| formula | space group | system | method | depth of the O K edge's first peak under the conduction band by the Bethe-Salpeter equation [eV] | linear dichroism of the O K edge [Mb] |
|---|---|---|---|---|---|
| NOClF$_2$ | Pm, #6 | element: O | BSE on r2SCAN | 4.5 | 13.967 |